* WO2(SeO3) (Cc): DFT-r2SCAN (remark: signs depend on the cell's orientation) d31 coefficient 12.1 pC/N, d32 coefficient -4.3 pC/N, d33 coefficient -16.4 pC/N, d35 coefficient 36.4 pC/N
* Cs2NaPuCl6 (I4/m): r²SCAN+U occupied Cl 3p band centre relative to the VBM -2.71 eV
* Ag6SeSF2 (P1, triclinic), mobile holes (h⁺): r²SCAN + spin-orbit coupling (remark: The undoped crystal's own electrons and holes change the coefficient by 10 μV/K or more up to 10¹⁸ per cm³ at 600 K and up to 10¹⁹ at 900 K, and the second set's often at heavier doping and lower temperature too. Those values, of which some even have their sign reversed, hang on the gap, and on giving electrons and holes the same relaxation time. r2SCAN usually makes a gap too narrow. HSE06 gives these bands a gap of 1.28 eV) Seebeck coefficient at 600 K and a carrier concentration of 1e+18 cm⁻³ 636 uV/K, Seebeck coefficient at 600 K and a carrier concentration of 1e+19 cm⁻³ 452 uV/K, Seebeck coefficient at 600 K and a carrier concentration of 1e+20 cm⁻³ 257 uV/K, Seebeck coefficient at 600 K and a carrier concentration of 1e+21 cm⁻³ 87 uV/K
* SrCd2Ge2 (I4/mmm, tetragonal): DFT-PBEsol calculated band gap Eg 0.0 eV